Task: estimate the DFT-r2SCAN result for AlB2N2P (Imm2).
Answer: unit-cell volume (12 atoms) 108.0 Å³

Q: What does r²SCAN+D3(BJ) give for 1T-VTe2 (P-3m1)?
A: The volume of the conventional unit cell is 76.77 Å³ and the number of formula units Z is 1.